Computed values

Q: What does r²SCAN give for Ti₃SnO (space group Cmcm)?
A: The stiffness coefficient c11 is 184 GPa, the stiffness coefficient c12 is 116 GPa, the stiffness coefficient c13 is 127 GPa, the stiffness coefficient c22 is 170 GPa, the stiffness coefficient c23 is 139 GPa and the stiffness coefficient c33 is 209 GPa.

Task: estimate the r2SCAN+U result for TlMnO₃ (space group C2/c).
Answer: formation enthalpy -1.41 eV per atom